First-principles data

crystal; space group; theory; excess of the RPA's formation energy over the functional's [eV per atom]
SrHfO3; Pnma; derived from r²SCAN and from the RPA on formation and cohesion (on r²SCAN's orbitals); -0.008